[PBEsol+DMFT] Sc₂RuCo (Fm3̄m, No. 225): Sommerfeld coefficient = 6.232 mJ/(mol K²)
[PBEsol+DMFT] PtPdCo₃ (Imm2, No. 44): Sommerfeld coefficient = 98.85 mJ/(mol K²)
[PBEsol+DMFT] Co4Ga3Ge (P4/mmm), (110) surface, 6.0 Å film: Sommerfeld coefficient = 22.400 mJ/(mol K²)
[PBEsol+DMFT] Zr3Co2Ga3 (P-62m): Sommerfeld coefficient = 12.816 mJ/(mol K²)
[PBEsol+DMFT] Ni8N (Fm-3m), (111) surface, 12.3 Å film: Sommerfeld coefficient = 96.39 mJ/(mol K²)
[PBEsol+DMFT] AgCo₄ (I4/m, No. 87), in the IrCo₄ lattice: Sommerfeld coefficient = 75.00 mJ/(mol K²)
[PBEsol+DMFT] ZrRuOsAl (F4̄3m, No. 216): Sommerfeld coefficient = 8.732 mJ/(mol K²)
[PBEsol+DMFT] ZrCoPtAl (F4̄3m, No. 216), in the TiCoPtAl lattice: Sommerfeld coefficient = 20.768 mJ/(mol K²)